Compound	Symmetry	Theory	Result
Rb2Th(AsO4)2	P21/c	r2SCAN	convex hull distance ΔE_hull 0.0 meV/atom; cohesive energy 5.07 eV atom⁻¹; calculated density 5.42 g/cm^3; E_form (SOC) -2.305 eV atom⁻¹
C12H10N2S2Sn	P-1	r2SCAN+rVV10	convex hull distance ΔE_hull 313 meV/atom; cohesive energy 4.91 eV atom⁻¹; calculated density 1.98 g/cm^3; E_form (SOC) 0.097 eV atom⁻¹
Li3TlPa4S12	Im-3	r2SCAN	convex hull distance ΔE_hull 54 meV/atom; cohesive energy 4.99 eV atom⁻¹; calculated density 5.23 g/cm^3; E_form (SOC) -1.602 eV atom⁻¹
Hf2FePtSb2	I-42d	r2SCAN	convex hull distance ΔE_hull 0.0 meV/atom; cohesive energy 5.44 eV atom⁻¹; calculated density 11.87 g/cm^3; E_form (SOC) -0.740 eV atom⁻¹
CuCr2O6	P-1	r2SCAN+U	convex hull distance ΔE_hull 88 meV/atom; calculated density 3.97 g/cm^3
K3ScPu2S6	C2/m	r2SCAN+rVV10	convex hull distance ΔE_hull 11 meV/atom; cohesive energy 4.73 eV atom⁻¹; calculated density 4.58 g/cm^3; E_form (SOC) -1.978 eV atom⁻¹
FrBS2	R-3c	r2SCAN+rVV10	convex hull distance ΔE_hull 0.0 meV/atom; calculated density 3.97 g/cm^3; E_form (SOC) -0.999 eV atom⁻¹
NaBa3IrO6	R-3c	r2SCAN	convex hull distance ΔE_hull 0.0 meV/atom; cohesive energy 5.10 eV atom⁻¹; calculated density 6.80 g/cm^3; E_form (SOC) -2.260 eV atom⁻¹